HfTiSe4 in P-3m1, trigonal was studied in PBE+D3(BJ), where its unit cell volume equals 134.1 Å³ and its number of formula units Z equals 1. Mg3ZnSe2Te2 in Amm2 was studied in r²SCAN, where its unit cell volume equals 460.4 Å³ and its number of formula units Z equals 2. Within SevenNet-l3i5 (machine-learned potential), GeTi3C3Sn in Pmmm is found to have a unit cell volume of 102.5 Å³ and a number of atoms in the cell of 8. Within HSE06, tetragonal SrHfO3 in I4/mcm is found to have a unit cell volume of 271.1 Å³ and a number of formula units Z of 4.